r2SCAN+U gives LaCoF7 [P2_1/c] a principal component of the electric field gradient at the lanthanum site of -11.1 ×10²¹ V/m², an asymmetry parameter η of the La EFG tensor of 0.80, a La quadrupolar coupling constant CQ (absolute value) of 55.2 MHz, a highest zero-field quadrupole resonance frequency of the La nuclei of 11.0 MHz, a principal component of the electric field gradient at the cobalt site of 13.7 ×10²¹ V/m² and an asymmetry parameter η of the Co EFG tensor of 0.34. r2SCAN meta-GGA gives SrO [P6_3/mmc] a principal component of the electric field gradient at the strontium site of -6.53 ×10²¹ V/m², an asymmetry parameter η of the Sr EFG tensor of 0.00, a Sr quadrupolar coupling constant CQ (absolute value) of 48.2 MHz, a highest zero-field quadrupole resonance frequency of the Sr nuclei of 8.03 MHz, a principal component of the electric field gradient at the oxygen site of -1.13 ×10²¹ V/m² and an asymmetry parameter η of the O EFG tensor of 0.00. r2SCAN meta-GGA predicts that CaPt2Si2 [P4/nmm] has a principal component of the electric field gradient at the calcium site of 1.20 ×10²¹ V/m², an asymmetry parameter η of the Ca EFG tensor of 0.00, a Ca quadrupolar coupling constant CQ (absolute value) of 1.19 MHz and a highest zero-field quadrupole resonance frequency of the Ca nuclei of 0.255 MHz. r2SCAN+U+rVV10 gives KCaCrCl6 [P-31c] a principal component of the electric field gradient at the chlorine site of 11.3 ×10²¹ V/m², an asymmetry parameter η of the Cl EFG tensor of 0.39, a Cl quadrupolar coupling constant CQ (absolute value) of 22.3 MHz and a highest zero-field quadrupole resonance frequency of the Cl nuclei of 11.4 MHz.